DFT results

Ba2PdO3 (space group Immm)
functional: r2SCAN
conduction-band density-of-states effective mass: 1.2 m_0
effective density of states at the conduction band edge at 300 K: 3.5e+19 cm⁻³
ΔE to next CB: 2.34 eV
mh*: 2.0 m_0
hole density-of-states effective mass: 4.1 m_0
valence-band effective DOS at 300 K: 2.1e+20 cm⁻³

CaCu2O4 (space group I41/a)
functional: r2SCAN
conduction-band density-of-states effective mass: 3.0 m_0
effective density of states at the conduction band edge at 300 K: 1.3e+20 cm⁻³
ΔE to next CB: 0.62 eV
mh*: 6.8 m_0
hole density-of-states effective mass: 17 m_0
valence-band effective DOS at 300 K: 1.8e+21 cm⁻³

C6H4F2 (difluorobenzene) (space group P21/c)
functional: r2SCAN+rVV10
conduction-band density-of-states effective mass: 5.7 m_0
effective density of states at the conduction band edge at 300 K: 3.4e+20 cm⁻³
ΔE to next CB: 0.00 eV
mh*: 2.7 m_0
hole density-of-states effective mass: 5.3 m_0
valence-band effective DOS at 300 K: 3.1e+20 cm⁻³

ScInW2O8 (space group P-3m1)
functional: r2SCAN+U
conduction-band density-of-states effective mass: 2.9 m_0
effective density of states at the conduction band edge at 300 K: 1.2e+20 cm⁻³
ΔE to next CB: 0.00 eV
mh*: 5.1 m_0
hole density-of-states effective mass: 12 m_0
valence-band effective DOS at 300 K: 1.1e+21 cm⁻³

K2H2Se (space group C2/c)
functional: r2SCAN
conduction-band density-of-states effective mass: 3.2 m_0
effective density of states at the conduction band edge at 300 K: 1.5e+20 cm⁻³
ΔE to next CB: 0.17 eV
mh*: 8.7 m_0
hole density-of-states effective mass: 14 m_0
valence-band effective DOS at 300 K: 1.3e+21 cm⁻³

Sb2XeF12 (space group P21)
functional: r2SCAN+rVV10
conduction-band density-of-states effective mass: 4.9 m_0
effective density of states at the conduction band edge at 300 K: 2.7e+20 cm⁻³
ΔE to next CB: 0.00 eV
hole density-of-states effective mass: 27 m_0
valence-band effective DOS at 300 K: 3.5e+21 cm⁻³
energy separation between the two highest valence bands: 0.00 eV

Sc2V2O7 (space group Fd-3m)
functional: r2SCAN+U
conduction-band density-of-states effective mass: 0.57 m_0
effective density of states at the conduction band edge at 300 K: 1.1e+19 cm⁻³
E(next same-spin CB) − E(lowest CB): 0.00 eV
energy of the opposite-spin conduction band minimum above the CBM: 0.94 eV
mh*: 4.0 m_0
hole density-of-states effective mass: 7.1 m_0

K3SnGe2Br9 (space group P-3m1)
functional: r2SCAN+rVV10
conduction-band density-of-states effective mass: 0.62 m_0
effective density of states at the conduction band edge at 300 K: 1.2e+19 cm⁻³
ΔE to next CB: 0.00 eV
mh*: 0.052 m_0
hole density-of-states effective mass: 0.046 m_0
valence-band effective DOS at 300 K: 2.5e+17 cm⁻³

USnBr6 (space group P-1)
functional: r2SCAN+rVV10
conduction-band density-of-states effective mass: 15 m_0
effective density of states at the conduction band edge at 300 K: 1.5e+21 cm⁻³
E(next same-spin CB) − E(lowest CB): 0.00 eV
hole density-of-states effective mass: 12 m_0
valence-band effective DOS at 300 K: 1e+21 cm⁻³
ΔE to next VB (same spin): 0.02 eV

Cs2MnBr2Cl4 (space group I4/mmm)
functional: r2SCAN+U+rVV10
conduction-band density-of-states effective mass: 3.1 m_0
effective density of states at the conduction band edge at 300 K: 1.4e+20 cm⁻³
E(next same-spin CB) − E(lowest CB): 0.00 eV
mh*: 1.8 m_0
hole density-of-states effective mass: 4.6 m_0
valence-band effective DOS at 300 K: 2.5e+20 cm⁻³

Ca2FeSbO6 (space group P21/c)
functional: r2SCAN+U
conduction-band density-of-states effective mass: 1.9 m_0
effective density of states at the conduction band edge at 300 K: 6.4e+19 cm⁻³
E(next same-spin CB) − E(lowest CB): 0.08 eV
mh*: 1.4 m_0
hole density-of-states effective mass: 2.4 m_0
valence-band effective DOS at 300 K: 9.1e+19 cm⁻³

K4NiAs2 (space group R-3m)
functional: r2SCAN+rVV10
conduction-band density-of-states effective mass: 2.8 m_0
effective density of states at the conduction band edge at 300 K: 1.2e+20 cm⁻³
E(next same-spin CB) − E(lowest CB): 0.16 eV
mh*: 3.2 m_0
hole density-of-states effective mass: 5.4 m_0
valence-band effective DOS at 300 K: 3.1e+20 cm⁻³

AgInS2 (space group R-3m)
functional: r2SCAN
conduction-band density-of-states effective mass: 0.20 m_0
effective density of states at the conduction band edge at 300 K: 2.3e+18 cm⁻³
ΔE to next CB: 2.85 eV
mh*: 0.69 m_0
hole density-of-states effective mass: 3.7 m_0
valence-band effective DOS at 300 K: 1.8e+20 cm⁻³

RaGd2CoO5 (space group Immm)
functional: r2SCAN+U
conduction-band density-of-states effective mass: 0.84 m_0
effective density of states at the conduction band edge at 300 K: 1.9e+19 cm⁻³
E(next same-spin CB) − E(lowest CB): 0.35 eV
mh*: 5.7 m_0
hole density-of-states effective mass: 8.7 m_0
valence-band effective DOS at 300 K: 6.4e+20 cm⁻³

Ra2SrPoO6 (space group R-3)
functional: r2SCAN
conduction-band density-of-states effective mass: 0.49 m_0
effective density of states at the conduction band edge at 300 K: 8.6e+18 cm⁻³
ΔE to next CB: 3.54 eV
mh*: 4.1 m_0
hole density-of-states effective mass: 10 m_0
valence-band effective DOS at 300 K: 8.5e+20 cm⁻³

Cs3La3HfS8 (space group R-3m)
functional: r2SCAN+rVV10
conduction-band density-of-states effective mass: 0.66 m_0
effective density of states at the conduction band edge at 300 K: 1.3e+19 cm⁻³
ΔE to next CB: 0.43 eV
mh*: 2.0 m_0
hole density-of-states effective mass: 4.4 m_0
valence-band effective DOS at 300 K: 2.3e+20 cm⁻³

NaNi(SO4)F (space group C2/c)
functional: r2SCAN+U
conduction-band density-of-states effective mass: 36 m_0
effective density of states at the conduction band edge at 300 K: 5.5e+21 cm⁻³
E(next same-spin CB) − E(lowest CB): 0.00 eV
mh*: 5.4 m_0
hole density-of-states effective mass: 11 m_0
valence-band effective DOS at 300 K: 9.7e+20 cm⁻³

RbLiThS3 (space group Cmcm)
functional: r2SCAN+rVV10
conduction-band density-of-states effective mass: 1.4 m_0
effective density of states at the conduction band edge at 300 K: 4.1e+19 cm⁻³
ΔE to next CB: 0.19 eV
mh*: 2.0 m_0
hole density-of-states effective mass: 4.6 m_0
valence-band effective DOS at 300 K: 2.5e+20 cm⁻³

KAgPuS3 (space group P21/m)
functional: r2SCAN+rVV10
conduction-band density-of-states effective mass: 16 m_0
effective density of states at the conduction band edge at 300 K: 1.5e+21 cm⁻³
E(next same-spin CB) − E(lowest CB): 0.00 eV
mh*: 1.9 m_0
hole density-of-states effective mass: 5.5 m_0
valence-band effective DOS at 300 K: 3.3e+20 cm⁻³

CsNaSnO3 (space group Cmcm)
functional: r2SCAN
conduction-band density-of-states effective mass: 0.40 m_0
effective density of states at the conduction band edge at 300 K: 6.3e+18 cm⁻³
ΔE to next CB: 2.67 eV
mh*: 2.0 m_0
hole density-of-states effective mass: 7.8 m_0
valence-band effective DOS at 300 K: 5.5e+20 cm⁻³

FeGa2Se4 (space group P-42m)
functional: r2SCAN
conduction-band density-of-states effective mass: 0.41 m_0
effective density of states at the conduction band edge at 300 K: 6.6e+18 cm⁻³
E(next same-spin CB) − E(lowest CB): 0.47 eV
mh*: 2.4 m_0
hole density-of-states effective mass: 2.1 m_0
valence-band effective DOS at 300 K: 7.9e+19 cm⁻³

TlAuBr2 (space group C2/m)
functional: r2SCAN+rVV10
conduction-band density-of-states effective mass: 0.84 m_0
effective density of states at the conduction band edge at 300 K: 1.9e+19 cm⁻³
ΔE to next CB: 1.49 eV
mh*: 0.82 m_0
hole density-of-states effective mass: 1.5 m_0
valence-band effective DOS at 300 K: 4.8e+19 cm⁻³

AlTaO4 (aluminum orthotantalate) (space group C2/m)
functional: r2SCAN
conduction-band density-of-states effective mass: 2.7 m_0
effective density of states at the conduction band edge at 300 K: 1.1e+20 cm⁻³
ΔE to next CB: 0.36 eV
mh*: 3.7 m_0
hole density-of-states effective mass: 5.5 m_0
valence-band effective DOS at 300 K: 3.3e+20 cm⁻³

Rb2SnBrCl5 (space group I4mm)
functional: r2SCAN+rVV10
conduction-band density-of-states effective mass: 0.46 m_0
effective density of states at the conduction band edge at 300 K: 7.7e+18 cm⁻³
ΔE to next CB: 3.54 eV
mh*: 1.7 m_0
hole density-of-states effective mass: 4.3 m_0
valence-band effective DOS at 300 K: 2.2e+20 cm⁻³